Calculated properties

ZrAl [P6mm] by r2SCAN -> conventional cell volume (14 atoms) 270.8 Å³, volume per atom 19.34 Å³
ReDyB4 [Pbam, #55] by r2SCAN -> conventional cell volume 247.4 Å³, number of atoms in the cell 24
ZnCd5Se2Te4 [P3m1, #156] by HSE06 -> conventional cell volume (Z = 1) 385.3 Å³
rhombohedral In2O3 by PBEsol -> conventional cell volume (hexagonal axes, 30 atoms) 383.7 Å³, volume per atom 12.79 Å³
Bi2NaLiSe4 [P2/m, #10] by PBEsol -> conventional cell volume 199.9 Å³, number of formula units Z 1
Ta2MoPd [P4/mmm] by EAM (force field) -> conventional cell volume (Z = 1) 68.51 Å³
FeNiO3 [R-3] by PBE -> conventional cell volume (hexagonal axes, 30 atoms) 276.0 Å³
MoOS [P4/nmm, #129] by PET-OMAD-S (machine-learned potential) (remark: doubtful: it relaxed to a cell whose proportions differ from the given one's by over 8%) -> conventional cell volume 78.00 Å³, number of atoms in the cell 6, volume per atom 13.00 Å³